ScTi2Cu6 [R-3m] was studied in r2SCAN (remark: metallic, and in good metals electrons carry most of the heat), where its bulk modulus divided by modulus of rigidity equals 2.65, its P-wave velocity V_P equals 5.20 km/s, its transverse speed of sound equals 2.60 km/s, its mean sound velocity v_m equals 2.92 km/s, its θ_D equals 363 K and its lower limit of lattice thermal conductivity equals 1.0 W m⁻¹ K⁻¹.
FeH₂C₈O₈F₁₂ [P1̄, no. 2] was studied in r²SCAN+U+rVV10, where its bulk modulus divided by modulus of rigidity equals 2.40, its P-wave velocity V_P equals 2.82 km/s, its transverse speed of sound equals 1.46 km/s, its mean sound velocity v_m equals 1.63 km/s, its θ_D equals 213 K and its lower limit of lattice thermal conductivity equals 0.62 W m⁻¹ K⁻¹.
CuGaAl₄Se₈ [P4̄2m, no. 111] was studied in r2SCAN, where its bulk modulus divided by modulus of rigidity equals 1.70, its P-wave velocity V_P equals 4.32 km/s, its transverse speed of sound equals 2.48 km/s, its mean sound velocity v_m equals 2.76 km/s, its θ_D equals 285 K and its lower limit of lattice thermal conductivity equals 0.62 W m⁻¹ K⁻¹.
Within r2SCAN, NH₄GaBP₂O₈(OH) [P2₁/c, no. 14] is found to have a bulk modulus divided by modulus of rigidity of 1.59, a P-wave velocity V_P of 5.90 km/s, a transverse speed of sound of 3.45 km/s, a mean sound velocity v_m of 3.83 km/s, a θ_D of 537 K and a lower limit of lattice thermal conductivity of 1.6 W m⁻¹ K⁻¹.
Within r2SCAN, Sr3Ni4P4 [Immm] (remark: metallic, and in good metals electrons carry most of the heat) is found to have a bulk modulus divided by modulus of rigidity of 1.79, a P-wave velocity V_P of 5.56 km/s, a transverse speed of sound of 3.15 km/s, a mean sound velocity v_m of 3.50 km/s, a θ_D of 401 K and a lower limit of lattice thermal conductivity of 0.98 W m⁻¹ K⁻¹.
Within r2SCAN, Y₁₂Cu₆In [Im3̄, no. 204] (remark: metallic, and in good metals electrons carry most of the heat) is found to have a bulk modulus divided by modulus of rigidity of 1.91, a P-wave velocity V_P of 4.31 km/s, a transverse speed of sound of 2.39 km/s, a mean sound velocity v_m of 2.66 km/s, a θ_D of 270 K and a lower limit of lattice thermal conductivity of 0.58 W m⁻¹ K⁻¹.
CoIrGa₂ [Fm3̄m, no. 225] was studied in r2SCAN (remark: metallic, and in good metals electrons carry most of the heat), where its bulk modulus divided by modulus of rigidity equals 2.98, its P-wave velocity V_P equals 4.82 km/s, its transverse speed of sound equals 2.32 km/s, its mean sound velocity v_m equals 2.61 km/s, its θ_D equals 330 K and its lower limit of lattice thermal conductivity equals 0.95 W m⁻¹ K⁻¹.
Mg₄AgIn₂ [Cmmm, no. 65] was studied in r2SCAN (remark: metallic, and in good metals electrons carry most of the heat), where its bulk modulus divided by modulus of rigidity equals 1.92, its P-wave velocity V_P equals 4.15 km/s, its transverse speed of sound equals 2.30 km/s, its mean sound velocity v_m equals 2.57 km/s, its θ_D equals 270 K and its lower limit of lattice thermal conductivity equals 0.61 W m⁻¹ K⁻¹.
TaPt6Al [P4/mmm] was studied in r2SCAN (remark: metallic, and in good metals electrons carry most of the heat), where its bulk modulus divided by modulus of rigidity equals 2.46, its P-wave velocity V_P equals 4.63 km/s, its transverse speed of sound equals 2.38 km/s, its mean sound velocity v_m equals 2.66 km/s, its θ_D equals 320 K and its lower limit of lattice thermal conductivity equals 0.85 W m⁻¹ K⁻¹.
Ba₂MgAl [Imm2, no. 44] was studied in r2SCAN (remark: metallic, and in good metals electrons carry most of the heat), where its bulk modulus divided by modulus of rigidity equals 1.72, its P-wave velocity V_P equals 3.13 km/s, its transverse speed of sound equals 1.79 km/s, its mean sound velocity v_m equals 1.99 km/s, its θ_D equals 177 K and its lower limit of lattice thermal conductivity equals 0.33 W m⁻¹ K⁻¹.
Zr₂TiNi₂Pd₂As₄ [Pm, no. 6] was studied in r2SCAN (remark: metallic, and in good metals electrons carry most of the heat), where its bulk modulus divided by modulus of rigidity equals 2.15, its P-wave velocity V_P equals 5.39 km/s, its transverse speed of sound equals 2.89 km/s, its mean sound velocity v_m equals 3.22 km/s, its θ_D equals 376 K and its lower limit of lattice thermal conductivity equals 0.95 W m⁻¹ K⁻¹.
CaCu₂AlSi [Imm2, no. 44] was studied in r2SCAN (remark: metallic, and in good metals electrons carry most of the heat), where its bulk modulus divided by modulus of rigidity equals 1.98, its P-wave velocity V_P equals 5.80 km/s, its transverse speed of sound equals 3.19 km/s, its mean sound velocity v_m equals 3.55 km/s, its θ_D equals 412 K and its lower limit of lattice thermal conductivity equals 1.0 W m⁻¹ K⁻¹.